Calculated properties

[PBEsol] CdSnS in P21/m: mean distance from the Cd site to its 6 nearest neighbours = 3.003 Å